Computed values

According to r2SCAN+rVV10, MnNp<sub>2</sub>Se<sub>6</sub>Tl<sub>2</sub> (C2/m, monoclinic) has an electron DOS effective mass of 7.4 m0, an electron effective density of states (Nc) at 300 K of 5e+20 cm⁻³, an energy distance to the next-lowest conduction band with the same spin orientation of 0.00 eV, a hole eff. mass of 1.8 m0, a density of states effective mass of holes of 3.4 m0 and an effective density of states at the valence band edge at 300 K of 1.6e+20 cm⁻³.

At the r2SCAN+rVV10 level, Bi<sub>2</sub>K<sub>2</sub>PaS<sub>6</sub> (C2/m, monoclinic) shows an electron DOS effective mass of 2.5 m0, an electron effective density of states (Nc) at 300 K of 9.7e+19 cm⁻³, an energy distance to the next-lowest conduction band with the same spin orientation of 0.09 eV, an energy distance to the bottom of the conduction band of opposite spin of 0.03 eV, a density of states effective mass of holes of 18 m0 and an effective density of states at the valence band edge at 300 K of 1.8e+21 cm⁻³.

At the r2SCAN+rVV10 level, H<sub>2</sub>IRb<sub>3</sub> (P-3m1, trigonal) shows an electron DOS effective mass of 0.85 m0, an electron effective density of states (Nc) at 300 K of 2e+19 cm⁻³, a splitting between the lowest and second-lowest conduction bands of 1.05 eV, a hole eff. mass of 2.8 m0, a density of states effective mass of holes of 3.7 m0 and an effective density of states at the valence band edge at 300 K of 1.7e+20 cm⁻³.

According to r2SCAN+U+rVV10, FeClF6 (P21) has an electron DOS effective mass of 29 m0, an electron effective density of states (Nc) at 300 K of 3.9e+21 cm⁻³, an energy distance to the next-lowest conduction band with the same spin orientation of 0.05 eV, a hole eff. mass of 16 m0, an in-plane effective mass of holes of 11 m0 and a density of states effective mass of holes of 12 m0.

At the r2SCAN+rVV10 level, Ba<sub>2</sub>Cl<sub>6</sub>Zn (P2<sub>1</sub>/c, monoclinic) shows an electron DOS effective mass of 0.72 m0, an electron effective density of states (Nc) at 300 K of 1.5e+19 cm⁻³, a splitting between the lowest and second-lowest conduction bands of 0.46 eV, a hole eff. mass of 5.4 m0, a density of states effective mass of holes of 6.1 m0 and an effective density of states at the valence band edge at 300 K of 3.8e+20 cm⁻³.

According to r2SCAN+U, O<sub>9</sub>V<sub>3</sub>Y<sub>2</sub> (P2<sub>1</sub>, monoclinic) has an electron DOS effective mass of 7.0 m0, an electron effective density of states (Nc) at 300 K of 4.7e+20 cm⁻³, an energy distance to the next-lowest conduction band with the same spin orientation of 0.00 eV, an energy distance to the bottom of the conduction band of opposite spin of 0.54 eV, a hole eff. mass of 17 m0 and a density of states effective mass of holes of 11 m0.

At the r2SCAN+rVV10 level, K2SnGeBr6 (R3) shows an electron DOS effective mass of 1.4 m0, an electron effective density of states (Nc) at 300 K of 4.3e+19 cm⁻³, a splitting between the lowest and second-lowest conduction bands of 0.00 eV, a hole eff. mass of 0.25 m0, a density of states effective mass of holes of 0.24 m0 and an effective density of states at the valence band edge at 300 K of 3e+18 cm⁻³.

At the r2SCAN meta-GGA level, Ag<sub>2</sub>F<sub>6</sub>O<sub>3</sub>Ta<sub>2</sub> (P2<sub>1</sub>2<sub>1</sub>2<sub>1</sub>, orthorhombic) shows an electron DOS effective mass of 7.7 m0, an electron effective density of states (Nc) at 300 K of 5.4e+20 cm⁻³, a splitting between the lowest and second-lowest conduction bands of 0.00 eV, a density of states effective mass of holes of 34 m0, an effective density of states at the valence band edge at 300 K of 4.9e+21 cm⁻³ and a ΔE(VB1–VB2) of 0.00 eV.

According to r2SCAN+rVV10, BaSrMgSbP (Cmc21) has an electron DOS effective mass of 0.52 m0, an electron effective density of states (Nc) at 300 K of 9.3e+18 cm⁻³, a splitting between the lowest and second-lowest conduction bands of 0.76 eV, a hole eff. mass of 0.55 m0, a density of states effective mass of holes of 0.78 m0 and an effective density of states at the valence band edge at 300 K of 1.7e+19 cm⁻³.

According to r2SCAN meta-GGA, sodium hexafluorotantalate (Fm-3m, cubic) has an electron DOS effective mass of 32 m0, an electron effective density of states (Nc) at 300 K of 4.5e+21 cm⁻³, a splitting between the lowest and second-lowest conduction bands of 0.00 eV, a hole eff. mass of 7.6 m0, a density of states effective mass of holes of 25 m0 and an effective density of states at the valence band edge at 300 K of 3.1e+21 cm⁻³.

At the r2SCAN+rVV10 level, Ba<sub>3</sub>BiCl<sub>3</sub>O<sub>3</sub> (Pnma, orthorhombic) shows an electron DOS effective mass of 8.0 m0, an electron effective density of states (Nc) at 300 K of 5.7e+20 cm⁻³, a splitting between the lowest and second-lowest conduction bands of 0.00 eV, a hole eff. mass of 14 m0, a density of states effective mass of holes of 16 m0 and an effective density of states at the valence band edge at 300 K of 1.6e+21 cm⁻³.

According to r2SCAN+rVV10, KNaPdTe<sub>2</sub> (Cmc2<sub>1</sub>, orthorhombic) has an electron DOS effective mass of 2.2 m0, an electron effective density of states (Nc) at 300 K of 8.3e+19 cm⁻³, a splitting between the lowest and second-lowest conduction bands of 0.16 eV, a hole eff. mass of 1.1 m0, a density of states effective mass of holes of 1.5 m0 and an effective density of states at the valence band edge at 300 K of 4.6e+19 cm⁻³.

At the r2SCAN meta-GGA level, O<sub>6</sub>Sr<sub>2</sub>TiZr (P4mm, tetragonal) shows an electron DOS effective mass of 1.8 m0, an electron effective density of states (Nc) at 300 K of 6.3e+19 cm⁻³, a splitting between the lowest and second-lowest conduction bands of 0.83 eV, a hole eff. mass of 1.8 m0, a density of states effective mass of holes of 3.6 m0 and an effective density of states at the valence band edge at 300 K of 1.7e+20 cm⁻³.

According to r2SCAN+rVV10, CeClS (Pbca, orthorhombic) has an electron DOS effective mass of 22 m0, an electron effective density of states (Nc) at 300 K of 2.6e+21 cm⁻³, an energy distance to the next-lowest conduction band with the same spin orientation of 0.00 eV, an energy distance to the bottom of the conduction band of opposite spin of 0.60 eV, a hole eff. mass of 8.2 m0 and a density of states effective mass of holes of 3.9 m0.

According to r2SCAN meta-GGA, CdZnO2 (P21) has an electron DOS effective mass of 0.12 m0, an electron effective density of states (Nc) at 300 K of 1e+18 cm⁻³, a splitting between the lowest and second-lowest conduction bands of 4.63 eV, a hole eff. mass of 1.7 m0, a density of states effective mass of holes of 4.0 m0 and an effective density of states at the valence band edge at 300 K of 2e+20 cm⁻³.

At the r2SCAN+rVV10 level, AgCdCl<sub>5</sub>K<sub>2</sub> (Cmc2<sub>1</sub>, orthorhombic) shows an electron DOS effective mass of 0.43 m0, an electron effective density of states (Nc) at 300 K of 7.1e+18 cm⁻³, a splitting between the lowest and second-lowest conduction bands of 0.62 eV, a hole eff. mass of 3.8 m0, a density of states effective mass of holes of 5.0 m0 and an effective density of states at the valence band edge at 300 K of 2.8e+20 cm⁻³.